formula	symmetry	case	theory	result
CoPt<sub>2</sub>PdGe<sub>4</sub>	Pm	-	PBEsol+DMFT	Sommerfeld constant 7.360 mJ/(mol K²)
Al<sub>2</sub>AsSb	R-3m	-	GGA-PBEsol	S(298.15 K) 145.12 J/(mol K)
TiNbSn	I4/mmm	-	r²SCAN	energy above the convex hull 40 meV/atom; atomisation energy per atom 5.08 eV/atom; D(E<sub>F</sub>) 0.59 per eV per atom; Sommerfeld constant without mass enhancement 4.17 mJ/(mol K²); mass per unit volume 7.36 g cm⁻³; formation energy per atom including spin-orbit coupling -0.291 eV/atom
Ba<sub>2</sub>MgZn<sub>3</sub>In<sub>4</sub>	P-4m2	-	r²SCAN	energy above the convex hull 62 meV/atom; atomisation energy per atom 2.37 eV/atom; D(E<sub>F</sub>) 0.41 per eV per atom; Sommerfeld constant without mass enhancement 9.7 mJ/(mol K²); mass per unit volume 6.00 g cm⁻³
Y<sub>2</sub>PtCu	Pmc2<sub>1</sub>	-	r²SCAN	energy above the convex hull 0.0 meV/atom; atomisation energy per atom 5.29 eV/atom; D(E<sub>F</sub>) 0.59 per eV per atom; Sommerfeld constant without mass enhancement 5.60 mJ/(mol K²); mass per unit volume 8.29 g cm⁻³; formation energy per atom including spin-orbit coupling -0.823 eV/atom
AgIn<sub>6</sub>Sn<sub>3</sub>	P2<sub>1</sub>/m	-	r²SCAN	atomisation energy per atom 2.65 eV/atom; D(E<sub>F</sub>) 0.40 per eV per atom; Sommerfeld constant without mass enhancement 9.4 mJ/(mol K²); mass per unit volume 7.24 g cm⁻³; formation energy per atom including spin-orbit coupling 0.050 eV/atom
Co<sub>5</sub>Ga<sub>4</sub>Al(101)	P4/mmm	8.3 Å thick layer	PBEsol+DMFT	Sommerfeld constant 45.80 mJ/(mol K²)
antiperovskite Ca3BiN	Pm-3m	-	r²SCAN	heat capacity at 50 K and constant volume 34.5 J/(mol K); heat capacity at 100 K and constant volume 71.5 J/(mol K); heat capacity at 200 K and constant volume 103.5 J/(mol K); heat capacity at 298 K and constant volume 114.0 J/(mol K); heat capacity at 600 K and constant volume 122.0 J/(mol K); heat capacity at 1000 K and constant volume 123.5 J/(mol K)